Simulation summary

r²SCAN predicts that Y₂PdCu₄Ga₃ (#115) has a product of resistivity and electron mean free path along the least favourable axis of 25.7 ×10⁻¹⁶ Ω m².
r²SCAN predicts that YZn₅Ga₂ (#71) has a product of resistivity and electron mean free path along the least favourable axis of 18.6 ×10⁻¹⁶ Ω m².
r²SCAN+U gives Na4FePtO6 (C2) a product of resistivity and electron mean free path along the least favourable axis of 59.5 ×10⁻¹⁶ Ω m² and a degree of transport spin polarisation of 100 %.
r²SCAN predicts that SrIrIn6 (P4/mmm) has a product of resistivity and electron mean free path along the least favourable axis of 24.1 ×10⁻¹⁶ Ω m².